Computed values

1. trigonal BaMnAsO6 in P312: r2SCAN+U real dielectric function ε1(633 nm) 3.1, absorptive part ε2 of the complex permittivity for 633 nm light 0.24